DFT results

Formula & Space group & System & Functional & Remark & Result \\
\hline
kesterite-type CZGSe & - & holes & r2SCAN + spin-orbit coupling & The undoped crystal's own electrons and holes change the coefficient by 10 μV/K or more up to 10¹⁹ per cm³ at 600 K and up to 10²⁰ at 900 K, and the second set's often at heavier doping and lower temperature too. Those values, of which some even have their sign reversed, hang on the gap, and on giving electrons and holes the same relaxation time. r2SCAN usually makes a gap too narrow. HSE06 gives these bands a gap of 0.99 eV & (S²σ/τ)_max at room temperature 13 ×10¹⁰ W/(m K² s); (S²σ/τ)_max at T = 600 K 41 ×10¹⁰ W/(m K² s); (S²σ/τ)_max at T = 900 K 67 ×10¹⁰ W/(m K² s) \\
Mg4P6N12Se & I-43m & electrons & r2SCAN + spin-orbit coupling & - & highest power factor normalised by the relaxation time at 900 K with a Seebeck coefficient of magnitude no less than 100 microvolts per K 13 ×10¹⁰ W/(m K² s) \\